SrCu2O2 (I41/amd), temperature: 300 by Boltzmann equation in the hybrid HSE06 -> mean lattice thermal conductivity at 300 K by the Boltzmann equation in HSE06 2.38 W/(m K), lattice thermal conductivity in its worst direction at 300 K by the Boltzmann equation in HSE06 2.30 W/(m K), ratio of the best direction's lattice thermal conductivity to the worst's at 300 K by the Boltzmann equation in HSE06 1.11, mean width of the phonons, as a share of their frequency, in HSE06 at 300 K 6.9 %, share of the lattice thermal conductivity that is tunnelling between modes in HSE06 at 300 K 15 %
MgP4O11 (P21/c) by r2SCAN + spin-orbit coupling -> valence spin splitting 0.00 meV, valence spin splitting coefficient α 0.00 eV Å, conduction spin splitting 0.00 meV, conduction spin splitting coefficient α 0.00 eV Å
Sc5PdAu4 (P4/mmm) by DFT (r2SCAN) -> mean Bader charge (Sc) 1.65 e, mean Bader charge (Pd) -1.62 e, mean Bader charge (Au) -1.66 e
Mg2AsN3 (Cmc2_1), (110) surface plane by HSE06, as a correction to r2SCAN -> surface ionisation energy by HSE06 6.43 eV, surface electron affinity by HSE06 2.32 eV
ScNiPd (C2/m) by DFT (r2SCAN) -> bulk modulus 142 GPa
MgGa2Te4 (P-42m) by r2SCAN+rVV10 -> energy above hull 20 meV/atom, cohesive energy 3.11 eV/atom, density 5.03 g/cm³, formation energy with spin-orbit coupling -0.544 eV/atom
In3Ga3As2P4 (Pmm2) by hybrid DFT (HSE06) (remark: doubtful: it includes the strain energy of another functional's geometry) -> formation energy -0.39 eV per atom
Na3Ca3P2Sb (P-62m) by DFT (r2SCAN) (remark: doubtful) -> mean electronic relative permittivity 7.525, long-wavelength refractive index (mean over directions) 2.743
NiWP2 (P6_3/mmc) by r2SCAN+rVV10 -> volume 13.3 Å³ per atom
TiNb5 (Cmmm), pressurized to 7.5 GPa by vdW-DF-cx -> density of states within about 0.2 eV of the Fermi level 1.505 states/eV per atom
ordered Sr2.5Ca0.5AlO4F (Fmm2) by DFT (r2SCAN) -> gap slope with pressure 88.8 meV/GPa, calculated gap slope with log volume -9.07 eV, hydrostatic bulk modulus 102 GPa
AlPSe2S2 (P222) by r2SCAN+rVV10 -> energy above hull 35 meV/atom, cohesive energy 3.69 eV/atom, density 2.86 g/cm³